Calculated properties

When tetragonal La2ZnO4 in P42/ncm is calculated with r2SCAN, the total magnetic moment per formula unit is 0.00 μB.
We ran HSE06 on monoclinic Ag2Cu3F8 in C2/m and found that its total magnetic moment per formula unit is 3.00 μB.
When monoclinic MnAu2Ag6 in C2/m is calculated with LDA (remark: another spin order may be lower), the total magnetic moment per formula unit is 4.13 μB.
When tetragonal VCo4Al3 in P4/mmm is calculated with WC (remark: another spin order may be lower), the total magnetic moment per formula unit is 2.13 μB.
We ran r2SCAN on trigonal K2PtC2 in P-3m1 and found that its total magnetic moment per formula unit is 0.00 μB.
When monoclinic KCr5Te8 in C2/m is calculated with r2SCAN, the total magnetic moment per formula unit is 15.00 μB.
When monoclinic Fe3Co7 in C2/m is calculated with r2SCAN, the total magnetic moment per formula unit is 22.0 μB.
When trigonal Ag5Cl in P-3m1 is calculated with r2SCAN, the total magnetic moment per formula unit is 0.00 μB.